DFT results

compound & system & functional & E_form [eV] \\
\hline
wurtzite-stannite Cu2ZnGeS4 & neutral missing S atom (VS), S-rich & HSE & 2.17 \\